DFT results

AuInO2 (#166) by HSE06 + SOC => undoped electrical conductivity over relaxation time at 600 K 0.0011 ×10¹⁸ per Ω m s, undoped electrical conductivity over relaxation time at 900 K 0.043 ×10¹⁸ per Ω m s
BeZnGe2As4 (I-42m) by HSE06 + SOC => undoped electrical conductivity over relaxation time at room temperature 0.00079 ×10¹⁸ per Ω m s, undoped electrical conductivity over relaxation time at 600 K 0.090 ×10¹⁸ per Ω m s, undoped electrical conductivity over relaxation time at 900 K 0.60 ×10¹⁸ per Ω m s